Crystal	Symmetry	Theory	Result
C12H12Cl2CoN2	P-1, #2	r2SCAN+rVV10	∂Eg/∂p -30.0 meV/GPa; computed ∂Eg/∂(ln V) 0.43 eV; computed aV (lowest direct gap) 0.39 eV; volume dependence of the magnetic moment, ∂ln m/∂ln V 0.03; bulk modulus 14.3 GPa
AgInGeS4	I-4, #82	r2SCAN+rVV10	∂Eg/∂p 69.7 meV/GPa; computed ∂Eg/∂(ln V) -2.51 eV; computed aV (lowest direct gap) -0.11 eV; bulk modulus 36.0 GPa
suredaite (PbSnS3)	-	r2SCAN+rVV10	∂Eg/∂p -87.2 meV/GPa; computed ∂Eg/∂(ln V) 2.98 eV; computed aV (lowest direct gap) 3.29 eV; bulk modulus 34.2 GPa
LuCu2O4	I41/a, #88	DFT-r2SCAN	∂Eg/∂p -4.2 meV/GPa; computed ∂Eg/∂(ln V) 0.76 eV; computed aV (lowest direct gap) 0.65 eV; volume dependence of the magnetic moment, ∂ln m/∂ln V 0.19; bulk modulus 180 GPa
rubidium tetrafluoroborate	Pnma, #62	DFT-r2SCAN	∂Eg/∂p 248 meV/GPa; computed ∂Eg/∂(ln V) -5.00 eV; computed aV (lowest direct gap) -5.24 eV; bulk modulus 20.2 GPa
C12H34Gd2N2O26P4	P-1, #2	r2SCAN+rVV10	∂Eg/∂p 34.2 meV/GPa; computed ∂Eg/∂(ln V) -1.04 eV; computed aV (lowest direct gap) -0.92 eV; volume dependence of the magnetic moment, ∂ln m/∂ln V 0.00; bulk modulus 30.5 GPa
KSc(C2O4)2·2H2O	P6222, #180	r2SCAN+rVV10	∂Eg/∂p 21.6 meV/GPa; computed ∂Eg/∂(ln V) -1.00 eV; computed aV (lowest direct gap) -0.17 eV; bulk modulus 46.4 GPa
BaCaCoF6	P-31c	r2SCAN+U	∂Eg/∂p -15.0 meV/GPa; computed ∂Eg/∂(ln V) 0.86 eV; computed aV (lowest direct gap) 0.75 eV; volume dependence of the magnetic moment, ∂ln m/∂ln V -0.01; bulk modulus 57.6 GPa